First-principles data

compound & case & theory & remark & result \\
\hline
a-Al2HfO5 & P_O & HSE06 hybrid DFT & this method failed its lab check; a learned potential made the glass & σ of ε(+1/0) − E_VBM over sites 0.55 eV; σ of ε(0/-1) − E_VBM over sites 0.50 eV; σ of ε(+1/-1) − E_VBM over sites 0.49 eV \\
a-La2Si2O7 & Al_i & HSE06 hybrid DFT & this method failed its lab check; a learned potential made the glass & σ of ε(+3/+2) − E_VBM over sites 0.29 eV; σ of ε(+2/+1) − E_VBM over sites 0.64 eV; σ of ε(+3/+1) − E_VBM over sites 0.39 eV \\